DFT (PBE) gives ordered Sc0.25Al0.75N (P-43m) a unit cell volume of 92.87 Å³, a number of atoms in the cell of 8 and a volume per atom of 11.61 Å³. rev-vdW-DF2 gives ClF·HF (P21/m) a unit cell volume of 122.2 Å³ and a number of formula units Z of 2. r2SCAN meta-GGA predicts that Al1 La2 Rh4 Sc1 (I4/mmm) has a unit cell volume of 295.4 Å³ and a number of atoms in the cell of 16. DFT (PBEsol) gives Fe1 Ni1 (C2/m) a unit cell volume (8 atoms) of 86.42 Å³. r2SCAN meta-GGA gives Fr1 Hg3 K2 Sb2 (R-3m) a unit cell volume (hexagonal axes) of 838.9 Å³ and a number of formula units Z of 3. MACE-MPA-0 (machine-learned potential) gives Be1 S1 Te2 Zn2 (P6_3mc) a unit cell volume of 289.2 Å³, a number of formula units Z of 2 and a volume per atom of 24.10 Å³. DFT (PBEsol) predicts that TiCu (Cmmm) has a unit cell volume (8 atoms) of 109.9 Å³. r2SCAN meta-GGA predicts that CrAu7Bi (P2/m) has a unit cell volume (72 atoms) of 1374 Å³.